Zr6NbAu5 (No. 65); r2SCAN; convex hull distance ΔE_hull: 80 meV/atom; E_coh per atom: 5.24 eV per atom; DOS(E_F): 0.93 per eV per atom; Sommerfeld constant without mass enhancement: 26.4 mJ/(mol K²); mass per unit volume: 11.29 g/cm^3; E_form (SOC): -0.468 eV per atom
Pt3AgAu2 (No. 164); r2SCAN; convex hull distance ΔE_hull: 27 meV/atom; E_coh per atom: 4.47 eV per atom; DOS(E_F): 0.43 per eV per atom; Sommerfeld constant without mass enhancement: 6.12 mJ/(mol K²); mass per unit volume: 18.56 g/cm^3; E_form (SOC): -0.009 eV per atom
BaMgAgAs2 (I-4m2); r2SCAN; convex hull distance ΔE_hull: 72 meV/atom; E_coh per atom: 3.27 eV per atom; DOS(E_F): 0.45 per eV per atom; Sommerfeld constant without mass enhancement: 5.25 mJ/(mol K²); mass per unit volume: 5.69 g/cm^3
Sr6GaN2 (No. 12); r2SCAN+rVV10; convex hull distance ΔE_hull: 76 meV/atom; E_coh per atom: 3.22 eV per atom; DOS(E_F): 0.28 per eV per atom; Sommerfeld constant without mass enhancement: 5.94 mJ/(mol K²); mass per unit volume: 3.59 g/cm^3